Calculated properties

## niobium indium carbide MAX phase
isotropic Eliashberg theory in r2SCAN results
isotropic Eliashberg T_c (r2SCAN): 0.3 K
expt.: superconducting temperature 7.5 K